At the PBE level, CdSnHg2S4 (space group P4/mmm) shows a unit cell volume (8 atoms) of 179.9 Å³ and a volume per atom of 22.49 Å³.
At the PBEsol level, half-Heusler MgAuSn (space group F-43m) shows a unit cell volume of 264.6 Å³ and a number of formula units Z of 4.